Y2ScZn3 (space group #164) / r²SCAN / mean atomic volume 21.3 Å³/atom
LaZnSiSb (space group #1) / r²SCAN+rVV10 / formation energy from the elements -0.68 eV/atom
Cs2Au2Se3 (space group C2/c) / HSE / calculated VBM–CBM gap 2.14 eV
Cu2CdSiSe3S (space group #8) / r²SCAN / bulk modulus 70 GPa
PtAlSi (space group P42/mmc), interstitial H / r²SCAN / binding energy of a single interstitial H atom -0.85 eV / relaxation volume Ω_rel of an interstitial hydrogen atom 3.5 Å³ / total magnetic moment of the cell with one extra H atom relative to the pristine cell 0.00 μ_B
delta-Ni2Al3 (space group #164) / HSE / calculated VBM–CBM gap 0.00 eV
NaVSi2O6 (space group C2/c) / LAK (remark: in its own antiferromagnetic order) / magnetization M 0.00 μB/atom
Hf2SnSTe5 (space group #8) / HSE06+D3(BJ) / calculated VBM–CBM gap 0.00 eV
Ca2InRuO6 (space group #12) / r²SCAN / electric field gradient Vzz at Ca -2.77 ×10²¹ V/m² / asymmetry parameter of the electric field gradient at Ca 0.56 / magnitude of the Ca quadrupole coupling constant 2.73 MHz / Ca NQR frequency ν_NQR (highest line) 0.566 MHz / electric field gradient Vzz at In -2.65 ×10²¹ V/m² / asymmetry parameter of the electric field gradient at In 0.83
Cs2BeSnSe4 (space group Fddd) / r²SCAN+rVV10 / n(Cs 5p) per atom summed over filled states 6.0 / cesium 5p band centre (filled states only, valence band top at zero) -8.00 eV / n(Sn 5s) per atom summed over filled states 1.2 / tin 5s band centre (filled states only, valence band top at zero) -7.59 eV / n(Sn 5p) per atom summed over filled states 2.1 / n(Se 4p) per atom summed over filled states 4.7
AgGaSnSe4 (space group I-4), 119Sn Mössbauer spectrum / r²SCAN+rVV10 / Sn Mössbauer isomer shift with respect to CaSnO3 or SnO2 1.66 mm/s / Sn quadrupole splitting 0.18 mm/s / electric field gradient Vzz at Sn -2.11 ×10²¹ V/m² / asymmetry parameter of the electric field gradient at Sn 0.00
V3S4 (space group #176) / r²SCAN / paramagnetic Curie temperature θp -637 K
BaBe2MnF8 (space group #12) / r²SCAN+U / calculated VBM–CBM gap 4.69 eV
C18H13NO (space group #15) / r²SCAN+rVV10 / bulk modulus 12 GPa
Cs2ReBr5Cl (space group #107) / r²SCAN+rVV10 / Neel temperature 9.5 K / mean-field critical temperature 24 K / paramagnetic Curie temperature θp -60 K / magnon band width 7.2 meV / maximum magnon propagation speed 5.8 km/s
La8Co2Ni (space group #8) / r²SCAN / n(La 5d) per atom summed over filled states 2.3 / centre of gravity of the occupied La 5d states with respect to the Fermi energy -1.41 eV / n(La 4f) per atom summed over filled states 0.2 / centre of gravity of the occupied La 4f states with respect to the Fermi energy -1.32 eV / n(Co 3d) per atom summed over filled states 7.9 / centre of gravity of the occupied Co 3d states with respect to the Fermi energy -1.66 eV
RhPtCu (space group #156) / r²SCAN / average interband ε₂ between 800 and 2500 nm 67
SbSiTe3 (space group #148) / r²SCAN+D4 / bulk modulus 23 GPa
Y6Pd2S (space group #14) / r²SCAN / Y 4d projected DOS at the Fermi level (states/eV per Y atom) 1.02 / Pd 4d projected DOS at the Fermi level (states/eV per Pd atom) 0.14 / S 3p projected DOS at the Fermi level (states/eV per S atom) 0.045
MnIrGe (space group #189) / r²SCAN / magnetization M 1.35 μB/atom
Nb11Mo (space group #65) / r²SCAN / single-crystal elastic constant C44 8.2 GPa / single-crystal elastic constant C55 6.0 GPa / single-crystal elastic constant C66 61.9 GPa
BaLaAlO4 (space group #19), at 300 K / r²SCAN / third-order anharmonic force in classically sampled thermal configurations as a percent of the harmonic force 16 / four-phonon scattering as a percentage of all scattering of heat-carrying phonons 6 / percentage contribution of tunneling to thermal conductivity 17
rock-salt KI, (210)-oriented surface / r²SCAN+rVV10 / surface energy γ 0.24 J/m² [measured: KI (Fm-3m): surface energy = 0.139 J/m² ((001) face, extrapolated to 0 K, cleavage or contact angle)]
Ti3IrN (space group Pm-3m) / r²SCAN / volume-normalised absorption cross-section of a small spherical particle in water over 400–700 nm 11 μm²/μm³ / volume-normalised absorption cross-section of a small spherical particle in water over 700–1350 nm 5.4 μm²/μm³